orthorhombic NiGa₃ [Pnma] was studied in DFT-r2SCAN, where its real part ε_1 of the complex permittivity for 633 nm light equals -5.9 and its imaginary permittivity ε″ at 633 nm equals 33.

Within WC, orthorhombic CsCN (cesium cyanide) [Pmmn] is found to have a theoretical minimum direct band gap of 5.232 eV.